Calculated properties

Q: What does r²SCAN + spin-orbit coupling give for ZrP2S6 (R3)?
A: The r2SCAN gap with SOC is 2.09 eV.

Task: estimate the r²SCAN + spin-orbit coupling result for LaHfSbO6 (P-31c).
Answer: r2SCAN gap with SOC 4.36 eV

Task: estimate the r²SCAN + spin-orbit coupling result for Li2HfN2 (P-3m1).
Answer: r2SCAN gap with SOC 2.23 eV

Q: What does r²SCAN + spin-orbit coupling give for Cd2 Cl8 Sn1 (I-42m)?
A: The r2SCAN gap with SOC is 3.53 eV.

Task: estimate the r²SCAN + spin-orbit coupling result for chloroaniline (P21/c).
Answer: r2SCAN gap with SOC 4.00 eV

Q: What does r²SCAN + spin-orbit coupling give for C6H3Br3O2 (P212121)?
A: The r2SCAN gap with SOC is 3.34 eV.

Task: estimate the r²SCAN + spin-orbit coupling result for Ca1 F8 La2 (C2/m).
Answer: r2SCAN gap with SOC 7.00 eV

Task: estimate the r²SCAN + spin-orbit coupling result for Be2(BO3)(OH)·H2O (P1).
Answer: r2SCAN gap with SOC 6.22 eV